lanthanum orthoantimonate (P21/c), N(O), Wyck. 4e, frac. coords 0.26 0.56 0.47, defect's lowest-energy growth limit | r²SCAN with HSE06 band edges | formation energy with Fermi level in mid gap 3.32 eV
K3Cd2SbO6 (C2/m), In(Cd), growth conditions giving the lowest defect formation energy | r²SCAN with HSE06 band edges (remark: further charges may be stable) | formation energy with Fermi level in mid gap -0.77 eV
Zn2Sn2As3N (C2), interstitial H, in the growth that favours it most | r²SCAN with HSE06 band edges | formation energy with Fermi level in mid gap 0.34 eV
Cd2ZnTe2Se (Cmc21), Sm(Cd), growth conditions giving the lowest defect formation energy | r²SCAN+rVV10 with HSE06 band edges | formation energy with Fermi level in mid gap 1.10 eV
SrGaAlS4 (P4/nbm), Ga(Al), growth conditions giving the lowest defect formation energy | r²SCAN with HSE06 band edges | formation energy with Fermi level in mid gap 0.03 eV